crystal, space group, functional, result
Li2CoSi2O6, Fdd2, r²SCAN+U, energy above the hull (EAH) 11 meV/atom; density ρ 3.02 g/cc
L12 Pd3Pt, Pm-3m, DFT (r2SCAN), calculated E_gap 0.00 eV